Calculated properties

| Formula | Space group | Method | Result |
|---|---|---|---|
| ThK$_{2}$Br$_{8}$ | No. 12 | r2SCAN+rVV10 | conduction-band mass along the layers 11 m_0; electron effective mass m$_{n}$* (density of states) 14 m_0; N$_{c}$ at room temperature 1.3e+21 cm^-3; energy separation to the next conduction band 1.61 eV; effective mass of a hole (m*$_{h}$) 1.8 m_0; in-plane m$_{h}$* 5.7 m_0 |
| AgMgY | No. 62 | r²SCAN | ratio of absorption cross-section to particle volume for a small sphere suspended in water at wavelengths of 400 to 700 nm 28 μm²/μm³; ratio of absorption cross-section to particle volume for a small sphere suspended in water at wavelengths of 700 to 1350 nm 4.5 μm²/μm³ |